r²SCAN+rVV10 predicts that CsAcTi2O6 (Pm-3m) has a M_tot of 0.00 μB per formula unit.

r²SCAN+U predicts that Ca2BiCrO6 (Cmc2_1) has a M_tot of 1.0 μB per formula unit.

PBEsol gives TiFeB2 (P2_1/c) (remark: another spin order may be lower) a M_tot of 1.17 μB per formula unit.

HSEsol gives Hf2VTe6 (C2/m) (remark: other calculations of this phase find no net moment) a M_tot of 1.57 μB per formula unit.

r²SCAN+SOC gives MnS6F2 (C2/m) (remark: other calculations of this phase find no net moment) a M_tot of 5.00 μB per formula unit.

r²SCAN+rVV10 gives KGaSn2Se6 (P1) a M_tot of 0.00 μB per formula unit.

rSCAN gives NiSO4 (Cmcm) (remark: other calculations of this phase find no net moment) a M_tot of 2.00 μB per formula unit.

r2SCAN gives Cs3AuSn4 (P-4m2) a M_tot of 0.00 μB per formula unit.

r2SCAN predicts that Cr4TcMn5H10 (P4/m) has a M_tot of 0.00 μB per formula unit.

r²SCAN+D4 predicts that (CNCl)4(CCl4) (I-4) has a M_tot of 0.00 μB per formula unit.

PBE predicts that MnSe (P63/mmc) (remark: not the ground state) has a M_tot of 3.90 μB per formula unit.

r²SCAN+rVV10 predicts that K3LiPa3Se8 (R-3m) has a M_tot of 3.0 μB per formula unit.